{"compound": "monoclinic ScSbO4", "space_group": "P21/c", "method": "vdW-DF3-opt2", "unit cell volume [Å³]": 144.7, "number of atoms in the cell": 12, "volume per atom [Å³]": 12.06}
{"compound": "ZnHg3Se2Te2", "space_group": "Cmm2", "method": "r²SCAN", "volume of the conventional unit cell [Å³]": 490.9, "number of atoms in the cell": 16}